DFT (r2SCAN) predicts that ZrV2Mo [Immm] has an average imaginary part of the interband relative permittivity (800–2500 nm) of 43.
DFT (r2SCAN) predicts that monoclinic Zr3Ir7Si4 [C2/m, no. 12] has an average imaginary part of the interband relative permittivity (800–2500 nm) of 28.
DFT (r2SCAN) gives Nb5MoSb2 [P-4m2] an average imaginary part of the interband relative permittivity (800–2500 nm) of 46.
DFT (r2SCAN) gives tetragonal SrCaRh2Ge2 [P4mm, no. 99] an average imaginary part of the interband relative permittivity (800–2500 nm) of 19.
DFT (r2SCAN) gives tetragonal Y2Cu4GeSi3 [P-4m2, no. 115] an average imaginary part of the interband relative permittivity (800–2500 nm) of 24.
r²SCAN+rVV10 gives rhombohedral La4P2Te [R-3m, no. 166] an average imaginary part of the interband relative permittivity (800–2500 nm) of 11.
DFT (r2SCAN) predicts that Y3Rh9B2As [P-3m1] has an average imaginary part of the interband relative permittivity (800–2500 nm) of 22.
DFT (r2SCAN) predicts that orthorhombic ZrNiRhPd [Pmmm, no. 47] has an average imaginary part of the interband relative permittivity (800–2500 nm) of 18.